Calculated properties

| Crystal | Symmetry | Functional | Result | experiment |
|---|---|---|---|---|
| MgCdSeTe | I2_12_12_1, orthorhombic | PET-OMAD-S (machine-learned potential) | lowest optical phonon at the zone centre (negative if imaginary) 40.29 cm⁻¹; mean linear thermal expansion coefficient at 300 K 2.941 10⁻⁶/K; mean Grüneisen parameter at 300 K 0.284; heat capacity at constant pressure at 300 K 95.16 J/(mol K); entropy at 298.15 K 166.92 J/(mol K) | - |
| A15 Ti3Pd | - | PET-OMAD-S (machine-learned potential) | lowest optical phonon at the zone centre (negative if imaginary) 132.4 cm⁻¹; mean linear thermal expansion coefficient at 300 K 10.67 10⁻⁶/K; mean Grüneisen parameter at 300 K 1.692; heat capacity at constant pressure at 300 K 95.52 J/(mol K); entropy at 298.15 K 127.20 J/(mol K) | - |
| tantalum diarsenide (TaAs2) | C2/m, monoclinic | GGA-PBEsol | lowest optical phonon at the zone centre (negative if imaginary) 123.8 cm⁻¹; mean linear thermal expansion coefficient at 300 K 6.638 10⁻⁶/K; mean Grüneisen parameter at 300 K 1.325; heat capacity at constant pressure at 300 K 70.50 J/(mol K); entropy at 298.15 K 91.29 J/(mol K) | - |
| RbTlO2 | R-3m | GGA-PBEsol | lowest optical phonon at the zone centre (negative if imaginary) 71.60 cm⁻¹; mean linear thermal expansion coefficient at 300 K 15.35 10⁻⁶/K; thermal expansion coefficient across the c axis at 300 K 13.53 10⁻⁶/K; thermal expansion coefficient along the c axis at 300 K 18.98 10⁻⁶/K; mean Grüneisen parameter at 300 K 1.650; heat capacity at constant pressure at 300 K 91.92 J/(mol K) | - |
| CdAs2 | Pna21 | GGA-PBEsol | lowest optical phonon at the zone centre (negative if imaginary) 37.89 cm⁻¹; mean linear thermal expansion coefficient at 300 K 6.423 10⁻⁶/K; mean Grüneisen parameter at 300 K 0.669; heat capacity at constant pressure at 300 K 71.34 J/(mol K); entropy at 298.15 K 116.85 J/(mol K) | - |
| titanium monosilicide (TiSi) | Cmcm, orthorhombic | PET-OMAD-S (machine-learned potential) | lowest optical phonon at the zone centre (negative if imaginary) 190.8 cm⁻¹; mean linear thermal expansion coefficient at 300 K 8.624 10⁻⁶/K; mean Grüneisen parameter at 300 K 1.524; heat capacity at constant pressure at 300 K 42.66 J/(mol K); entropy at 298.15 K 41.38 J/(mol K) | TiSi (Pnma): linear thermal expansion coefficient = 8.8 10⁻⁶/K (293 to 643 K), heat capacity = 45.4 J/(mol K) (298 K); TiSi (orthorhombic, Pnma): standard entropy = 49 J/(mol K) (298 K) |
| LiNbO3-type magnesium metastannate (MgSnO3) | - | PET-OMAD-S (machine-learned potential) | lowest optical phonon at the zone centre (negative if imaginary) 185.0 cm⁻¹; mean linear thermal expansion coefficient at 300 K 7.887 10⁻⁶/K; mean Grüneisen parameter at 300 K 1.340; heat capacity at constant pressure at 300 K 95.70 J/(mol K); entropy at 298.15 K 83.40 J/(mol K) | - |
| Be2SSe | I-42d | PET-OMAD-S (machine-learned potential) | lowest optical phonon at the zone centre (negative if imaginary) 153.7 cm⁻¹; mean linear thermal expansion coefficient at 300 K 6.339 10⁻⁶/K; mean Grüneisen parameter at 300 K 0.781; heat capacity at constant pressure at 300 K 76.32 J/(mol K); entropy at 298.15 K 75.00 J/(mol K) | - |
| Ga3AlP2As2 | Cmm2, orthorhombic | PET-OMAD-S (machine-learned potential) | lowest optical phonon at the zone centre (negative if imaginary) 73.59 cm⁻¹; mean linear thermal expansion coefficient at 300 K 4.155 10⁻⁶/K; mean Grüneisen parameter at 300 K 0.520; heat capacity at constant pressure at 300 K 179.36 J/(mol K); entropy at 298.15 K 234.56 J/(mol K) | - |
| ordered Mg0.5Cd0.5Te | I-42d, tetragonal | GGA-PBEsol | lowest optical phonon at the zone centre (negative if imaginary) 38.99 cm⁻¹; mean electronic relative permittivity 6.885; mean linear thermal expansion coefficient at 300 K 3.282 10⁻⁶/K; mean Grüneisen parameter at 300 K 0.324; heat capacity at constant pressure at 300 K 47.88 J/(mol K); entropy at 298.15 K 86.84 J/(mol K) | - |
| Ba2PCl | R-3m, rhombohedral | GGA-PBEsol | lowest optical phonon at the zone centre (negative if imaginary) 74.76 cm⁻¹; mean linear thermal expansion coefficient at 300 K 19.83 10⁻⁶/K; mean Grüneisen parameter at 300 K 1.520; heat capacity at constant pressure at 300 K 99.36 J/(mol K); entropy at 298.15 K 171.12 J/(mol K) | - |